Calculated properties

Compound & Symmetry & Method & Electronic heat capacity coefficient γ [mJ/(mol K²)] \\
\hline
FeCo4Mn & P6/mmm & PBEsol+DMFT & 68.76 \\